r²SCAN+rVV10 with independent particles and HSE06's gap, at 589 nm run on CsSb₂S₄ [P1̄, no. 2] finished: Δn at 589 nm (for hν < direct Eg) = 0.532, n at 589 nm (for ħω < direct Eg) = 3.03